Formula  Symmetry  Method  Result
Cu8 In1 Sc3  P3m1  DFT (r2SCAN)  field gradient Vzz (In) 1.50 ×10²¹ V/m²; field gradient's asymmetry (In) 0.00; quadrupole coupling size (In) 28.1 MHz; highest NQR line (In) 4.68 MHz
Al1 F6 In1  P-31c  DFT (r2SCAN)  field gradient Vzz (In) -2.79 ×10²¹ V/m²; field gradient's asymmetry (In) 0.00; quadrupole coupling size (In) 52.2 MHz; highest NQR line (In) 8.69 MHz; field gradient Vzz (Al) -0.178 ×10²¹ V/m²; field gradient's asymmetry (Al) 0.00
Rb2Na3I5  C2/m  r2SCAN+rVV10  field gradient Vzz (Rb) -0.59 ×10²¹ V/m²; field gradient's asymmetry (Rb) 0.08; quadrupole coupling size (Rb) 1.92 MHz; highest NQR line (Rb) 0.959 MHz
In1 Rh8  I4/mmm  DFT (r2SCAN)  field gradient Vzz (In) 1.74 ×10²¹ V/m²; field gradient's asymmetry (In) 0.00; quadrupole coupling size (In) 32.4 MHz; highest NQR line (In) 5.40 MHz
B1 P2 V6  P-62m  DFT (r2SCAN)  field gradient Vzz (B) -0.43 ×10²¹ V/m²; field gradient's asymmetry (B) 0.00; quadrupole coupling size (B) 0.423 MHz; highest NQR line (B) 0.212 MHz; field gradient Vzz (P) 2.14 ×10²¹ V/m²; field gradient's asymmetry (P) 0.00
CaNi(AsO4)(OH)  P212121  r2SCAN+U  field gradient Vzz (Ca) -3.51 ×10²¹ V/m²; field gradient's asymmetry (Ca) 0.19; quadrupole coupling size (Ca) 3.46 MHz; highest NQR line (Ca) 0.739 MHz; field gradient Vzz (Ni) -9.79 ×10²¹ V/m²; field gradient's asymmetry (Ni) 0.07
Be1 Li4 O3  Cc  DFT (r2SCAN)  field gradient Vzz (Be) 1.27 ×10²¹ V/m²; field gradient's asymmetry (Be) 0.19; quadrupole coupling size (Be) 1.62 MHz; highest NQR line (Be) 0.816 MHz
Al2 Cu3 Mg1  P4/mmm  DFT (r2SCAN)  field gradient Vzz (Mg) 0.20 ×10²¹ V/m²; field gradient's asymmetry (Mg) 0.00; quadrupole coupling size (Mg) 0.967 MHz; highest NQR line (Mg) 0.290 MHz; field gradient Vzz (Al) -0.24 ×10²¹ V/m²; field gradient's asymmetry (Al) 0.00
Li1 Se3 Tl1 U1  Cmcm  r2SCAN+rVV10  field gradient Vzz (Li) -0.062 ×10²¹ V/m²; field gradient's asymmetry (Li) 0.55; quadrupole coupling size (Li) 0.060 MHz; highest NQR line (Li) 0.032 MHz; field gradient Vzz (Tl) 4.23 ×10²¹ V/m²; field gradient's asymmetry (Tl) 0.37
Ag1 Mn1 Zn2  P4/mmm  DFT (r2SCAN)  field gradient Vzz (Mn) -0.06 ×10²¹ V/m²; field gradient's asymmetry (Mn) 0.00; quadrupole coupling size (Mn) 0.492 MHz; highest NQR line (Mn) 0.148 MHz; field gradient Vzz (Ag) 2.79 ×10²¹ V/m²; field gradient's asymmetry (Ag) 0.00
Ag2 F6 Rb3  I4/mmm  DFT (r2SCAN)  field gradient Vzz (Ag) -5.29 ×10²¹ V/m²; field gradient's asymmetry (Ag) 0.00
LaAuSi  P63/mmc  DFT (r2SCAN)  field gradient Vzz (La) -2.44 ×10²¹ V/m²; field gradient's asymmetry (La) 0.00; quadrupole coupling size (La) 12.2 MHz; highest NQR line (La) 2.61 MHz; field gradient Vzz (Si) -2.05 ×10²¹ V/m²; field gradient's asymmetry (Si) 0.00